We ran r2SCAN+rVV10 on Ni2 Se2 Tl1 (I4/mmm) (non-spin-polarized) and found that its ρ_calc is 8.15 g/cc, its cohesive energy is 3.81 eV/atom and its density of states at the Fermi energy is 0.89 per eV per atom.
We ran r²SCAN on Tb8CoGa3 (P63mc) and found that its ρ_calc is 8.50 g/cc and its E_hull (compound itself excluded from the hull) is -29 meV/atom.
We ran r2SCAN+rVV10 on KBaPS4 (Pnma) and found that its ρ_calc is 2.91 g/cc, its E_hull (compound itself excluded from the hull) is -5 meV/atom and its cohesive energy is 4.12 eV/atom.
We ran r²SCAN on YRh3Se (Pm-3m) (no spin) and found that its ρ_calc is 8.26 g/cc, its cohesive energy is 4.84 eV/atom and its density of states at the Fermi energy is 1.03 per eV per atom.
We ran r²SCAN on Cu2 Mn2 S4 Sr1 (P2/m) and found that its ρ_calc is 4.01 g/cc, its E_hull (compound itself excluded from the hull) is 60 meV/atom and its cohesive energy is 4.16 eV/atom.
When As1 O3 Sb1 (P2_1/c) is calculated with r²SCAN, the ρ_calc is 4.83 g/cc, the E_hull (compound itself excluded from the hull) is -17 meV/atom and the cohesive energy is 4.11 eV/atom.
We ran r²SCAN on HfH (P42/mmc) and found that its ρ_calc is 12.09 g/cc, its E_hull (compound itself excluded from the hull) is -14 meV/atom and its density of states at the Fermi energy is 0.35 per eV per atom.
When chalcopyrite AGSe is calculated with r2SCAN+rVV10, the ρ_calc is 5.69 g/cc and the cohesive energy is 3.42 eV/atom. Experimentally, it has a density of 5.71 g/cm³ (single crystal) and a cohesive energy of 3.651 eV per atom (mass spectrometry).
When Al1 O1 Ti3 (Pm-3m) (non-spin-polarized) is calculated with r²SCAN, the ρ_calc is 4.48 g/cc, the cohesive energy is 5.40 eV/atom and the density of states at the Fermi energy is 1.269 per eV per atom.
We ran r²SCAN on Li4MnOF4 (I4/mmm) and found that its ρ_calc is 3.24 g/cc, its E_hull (compound itself excluded from the hull) is 57 meV/atom and its cohesive energy is 4.45 eV/atom.
When Rb1 Se3 Ta1 (R3m) is calculated with r2SCAN+rVV10, the ρ_calc is 5.95 g/cc, the E_hull (compound itself excluded from the hull) is 56 meV/atom and the cohesive energy is 4.53 eV/atom.
When MnNiSi (P63/mmc) is calculated with r²SCAN, the ρ_calc is 6.59 g/cc, the E_hull (compound itself excluded from the hull) is 71 meV/atom, the cohesive energy is 4.64 eV/atom and the density of states at the Fermi energy is 0.46 per eV per atom.
When Br2 Ca1 La1 Sb1 (P2_1/m) is calculated with GGA-PBE, the ρ_calc is 4.09 g/cc, the E_hull (compound itself excluded from the hull) is 87 meV/atom and the cohesive energy is 3.98 eV/atom.
We ran r2SCAN+rVV10 on Ca1 O6 Pt3 (Cmmm) and found that its ρ_calc is 10.18 g/cc, its E_hull (compound itself excluded from the hull) is -42 meV/atom and its cohesive energy is 5.05 eV/atom.
We ran r2SCAN+rVV10 on Al1 Rb1 S2 (C2/c) and found that its ρ_calc is 2.66 g/cc and its cohesive energy is 4.19 eV/atom.
We ran r²SCAN on Mn1 O6 Ru1 Sr2 (P4/mcc) and found that its ρ_calc is 6.08 g/cc, its E_hull (compound itself excluded from the hull) is 23 meV/atom, its cohesive energy is 5.33 eV/atom and its density of states at the Fermi energy is 0.31 per eV per atom.
When C7 Hf8 (P-3m1) (non-spin-polarized) is calculated with r²SCAN, the ρ_calc is 12.58 g/cc, the cohesive energy is 7.96 eV/atom and the density of states at the Fermi energy is 0.29 per eV per atom.
When Ca2NbO3N (Pca21) is calculated with r²SCAN, the ρ_calc is 4.12 g/cc, the E_hull (compound itself excluded from the hull) is 15 meV/atom and the cohesive energy is 6.14 eV/atom.
When Li1 Mg2 Re1 Tm2 (P4/mmm) is calculated with r²SCAN, the ρ_calc is 7.17 g/cc and the density of states at the Fermi energy is 0.80 per eV per atom.
We ran GGA-PBEsol on Si4 Ta1 W1 (P4/mmm) and found that its ρ_calc is 9.536 g/cc, its average nearest-neighbor distance ⟨dNN⟩ is 2.630 Å, its a is 3.225 Å, its c-axis length is 7.988 Å and its Ta-site bond length averaged over the 10 nearest neighbours is 2.662 Å.
When K2 Na2 O4 Si1 (P-1) is calculated with r²SCAN, the ρ_calc is 2.65 g/cc, the E_hull (compound itself excluded from the hull) is 12 meV/atom and the cohesive energy is 4.44 eV/atom.
When Ba2 Cd1 P2 (Cmc2_1) is calculated with r2SCAN+rVV10, the ρ_calc is 4.93 g/cc, the E_hull (compound itself excluded from the hull) is -48 meV/atom and the cohesive energy is 3.66 eV/atom.
When K2 Ni1 O6 Se2 (R-3m) is calculated with r²SCAN, the ρ_calc is 4.05 g/cc, the E_hull (compound itself excluded from the hull) is -14 meV/atom and the cohesive energy is 3.95 eV/atom.
We ran r²SCAN on SrBeNBr (Cmce) and found that its ρ_calc is 4.25 g/cc, its E_hull (compound itself excluded from the hull) is -1 meV/atom and its cohesive energy is 4.60 eV/atom.
When Co4 Na1 S4 (I4/m) is calculated with GGA-PBE, the ρ_calc is 4.58 g/cc, the E_hull (compound itself excluded from the hull) is 84 meV/atom, the cohesive energy is 4.21 eV/atom and the density of states at the Fermi energy is 0.72 per eV per atom.
When ordered K0.5Na0.5NiO2 (C2/m) is calculated with r2SCAN+U, the ρ_calc is 4.69 g/cc.
When NaPdGe (I-42m) is calculated with r²SCAN, the ρ_calc is 5.62 g/cc, the cohesive energy is 3.37 eV/atom and the density of states at the Fermi energy is 0.47 per eV per atom.
We ran r²SCAN on N3 Na4 Re1 (Cc) and found that its ρ_calc is 4.07 g/cc, its E_hull (compound itself excluded from the hull) is -16 meV/atom and its cohesive energy is 3.70 eV/atom.
We ran r²SCAN on PaRh3Be (Pm-3m) and found that its ρ_calc is 12.11 g/cc, its cohesive energy is 6.06 eV/atom and its density of states at the Fermi energy is 0.17 per eV per atom.
We ran r²SCAN on Ni1 Pb3 Y5 (P6_3/mcm) and found that its ρ_calc is 7.68 g/cc, its E_hull (compound itself excluded from the hull) is 20 meV/atom, its cohesive energy is 4.42 eV/atom and its density of states at the Fermi energy is 0.74 per eV per atom.
When Zr2F7 (P21/m) is calculated with GGA-PBE, the ρ_calc is 3.88 g/cc, the E_hull (compound itself excluded from the hull) is 43 meV/atom and the cohesive energy is 5.83 eV/atom.
We ran GGA-PBE on Al4 Eu1 Ir1 Si2 (P4/mmm) and found that its ρ_calc is 5.77 g/cc, its E_hull (compound itself excluded from the hull) is -52 meV/atom, its cohesive energy is 4.62 eV/atom and its density of states at the Fermi energy is 0.32 per eV per atom.